Simulation summary

Pt2SbTe in R3m, no. 160
functional: r2SCAN+rVV10
bulk elastic modulus: 73 GPa

Cd3HgS2Te2 in P3m1
functional: Stillinger-Weber (force field)
bulk elastic modulus: 48 GPa

In3Ga3As2Sb4 in P3m1
functional: SevenNet-l3i5 (machine-learned potential)
bulk elastic modulus: 37 GPa

Ti8NiAu3 in P4/mmm
functional: r2SCAN
bulk elastic modulus: 147 GPa

Ga4Sc2Y in Immm, no. 71
functional: r2SCAN
bulk elastic modulus: 82 GPa

Ag2Al3La in P6/mmm, no. 191
functional: r2SCAN
bulk elastic modulus: 90 GPa

C12H11CdCl2N5O3 in P-1
functional: r2SCAN+rVV10
bulk elastic modulus: 17 GPa

C4CoNb3 in Pm-3m, no. 221
functional: HSE06
bulk elastic modulus: 305 GPa

CoNi3In4 in Im-3m
functional: MACE-MPA-0 (machine-learned potential)
bulk elastic modulus: 121 GPa

As2Be4S in P42/nmc, no. 137
functional: r2SCAN+rVV10
bulk elastic modulus: 88 GPa

CuGaHg2S4 in I-4, no. 82
functional: r2SCAN
bulk elastic modulus: 70 GPa

lithium tetraborate in I41cd, no. 110
functional: r2SCAN0, Reuss's bound, as under hydrostatic pressure
bulk elastic modulus: 39 GPa

Au2Pd9Pt in P4/mmm, no. 123
functional: r2SCAN
bulk elastic modulus: 184 GPa